Computed values

1. RuO3 [No. 182]: DFT (r2SCAN) high-energy cut-off of the phonon spectrum 99 meV
2. CuAu-ordered Ga0.5Al0.5As, p-type carriers: PBEsol on HSE06 bands + SOC high-energy cut-off of the phonon spectrum 48 meV
3. LaAuGe [No. 186]: DFT (r2SCAN) high-energy cut-off of the phonon spectrum 26 meV
4. NaBa2O [No. 67]: DFT (r2SCAN) high-energy cut-off of the phonon spectrum 49 meV